Computed values

GFN1-xTB (tight binding) run on monoclinic Bi2PbTe2Se2 [P2/m], under uniaxial strain of +1.5% in the [100] direction finished: strain energy per atom = 0.704 meV/atom, stress along the uniaxial loading direction (positive for tension) = 0.522 GPa
PET-MAD-S 1.6 (machine-learned potential) run on Cd3Hg2S4Te [Imm2], +3% biaxial strain in the (100) plane, other dimensions held finished: strain energy per atom = 17.15 meV/atom, ⟨σ_∥⟩ (tension positive) = 3.107 GPa